r2SCAN+rVV10 gives orthorhombic AgSbSe [No. 62] a volume of the unit cell (Z = 4) of 346.6 Å³ and a volume per atom of 28.88 Å³. PET-OMAD-S (machine-learned potential) gives tetragonal MgCdZn2S4 [No. 111] a unit-cell volume of 170.6 Å³, a number of atoms in the cell of 8 and a volume per atom of 21.32 Å³. DFT-PBEsol predicts that rhombohedral Ga3Al4P3As4 [No. 160] has a unit cell volume (hexagonal axes) of 911.0 Å³ and a number of atoms in the cell of 42. PET-OMat-S (machine-learned potential) predicts that MnP-type IrSi [Pnma] has a conventional cell volume of 116.2 Å³ and a number of atoms in the cell of 8.